Computed values

[r2SCAN] orthorhombic Sc3Hf2Cu3 (Immm): product of resistivity and electron mean free path along the least favourable axis = 17.8 ×10⁻¹⁶ Ω m²
[r2SCAN] orthorhombic Ti6NbRu5 (Immm): product of resistivity and electron mean free path along the least favourable axis = 13.1 ×10⁻¹⁶ Ω m²
[r²SCAN+rVV10] trigonal EuTc2O8 (P-3m1): product of resistivity and electron mean free path along the least favourable axis = 404 ×10⁻¹⁶ Ω m², degree of spin polarization of the current = 100 %
[r²SCAN+U] FeRhSbO6 (P-31c): product of resistivity and electron mean free path along the least favourable axis = 105 ×10⁻¹⁶ Ω m², degree of spin polarization of the current = -100 %
[r2SCAN] orthorhombic Sc5Rh2In4 (Pbam): product of resistivity and electron mean free path along the least favourable axis = 35.0 ×10⁻¹⁶ Ω m²
[r2SCAN] tetragonal ScMg2Hf (P4mm): product of resistivity and electron mean free path along the least favourable axis = 74.9 ×10⁻¹⁶ Ω m²
[r2SCAN] La2Pd4GeSi3 (P-4m2): product of resistivity and electron mean free path along the least favourable axis = 33.0 ×10⁻¹⁶ Ω m²
[r2SCAN] rhombohedral Mg2ZrFe9 (R-3m): product of resistivity and electron mean free path along the least favourable axis = 17.4 ×10⁻¹⁶ Ω m², degree of spin polarization of the current = 62 %
[r2SCAN] SrPd4Ag8 (I4/mmm): product of resistivity and electron mean free path along the least favourable axis = 16.0 ×10⁻¹⁶ Ω m²
[r2SCAN] LaPdPtIn2 (P4/nmm): product of resistivity and electron mean free path along the least favourable axis = 33.7 ×10⁻¹⁶ Ω m²